| formula | space group | case | theory | result |
|---|---|---|---|---|
| Ga4Al3Sb4As3 | R3m | - | r2SCAN | E_form -0.3 eV per atom |
| monoclinic Pb2TeO5 | C2/c | at 300 K | r2SCAN | κL along a 1.3 W/m·K; κL,b 1.2 W/m·K; κL along c 1.9 W/m·K |
| orthorhombic Sc9Hf2Zr | Immm | -0.75% uniaxial strain along [010] | r2SCAN | frequency of the lowest Γ-point optical mode (negative values denote imaginary frequencies) 71.68 cm⁻¹ |
| beta-RuP4 | P-1 | - | r2SCAN | phonon contribution to the Helmholtz free energy (T = 50 K) 61 meV/atom; phonon contribution to the Helmholtz free energy (T = 100 K) 60 meV/atom; phonon contribution to the Helmholtz free energy (T = 200 K) 53 meV/atom; phonon contribution to the Helmholtz free energy (T = 298 K) 38 meV/atom; phonon contribution to the Helmholtz free energy (T = 600 K) -46 meV/atom; phonon contribution to the Helmholtz free energy (T = 1000 K) -214 meV/atom |